{"compound": "Fe3 Ga2", "space_group": "R-3m", "method": "PBEsol+DMFT", "Sommerfeld parameter γ [mJ/(mol K²)]": 101.35}